Q: What does B3LYP give for HoRh2 (Fd-3m, cubic)?
A: The volume of the conventional unit cell (Z = 8) is 429.8 Å³.

Task: estimate the r²SCAN result for BaNi12B6 (R-3m, rhombohedral).
Answer: volume of the conventional unit cell (hexagonal axes, Z = 3) 592.8 Å³ and volume per atom 10.40 Å³

Task: estimate the r2SCAN+rVV10 result for Sr3MgCdAs2Se2 (R3m, rhombohedral).
Answer: volume of the conventional unit cell (hexagonal axes, 27 atoms) 741.1 Å³

Q: What does r²SCAN give for K3NaAg2SbBi (Imm2, orthorhombic)?
A: The volume of the conventional unit cell is 1058 Å³, the number of atoms in the cell is 32 and the volume per atom is 33.06 Å³.